First-principles data

- barium nickel tin oxide BaNi2Sn2O7 (I4/mmm): r2SCAN (remark: not the ground state) V/N 12.2 A^3/atom
- thallium tin telluride TlSn2Te3 (Immm): r2SCAN+rVV10 calculated band gap in the presence of spin-orbit coupling 0.00 eV
- YPdZnIn intermetallic (F-43m): r2SCAN formation energy -0.64 eV/atom
- La3Pd intermetallic (Pnma): r2SCAN electric field gradient V_zz at Pd 10.5 ×10²¹ V/m², (V_xx − V_yy)/V_zz at the Pd site 0.00, Pd quadrupolar coupling constant C_Q (absolute value) 168 MHz, highest Pd NQR frequency 50.4 MHz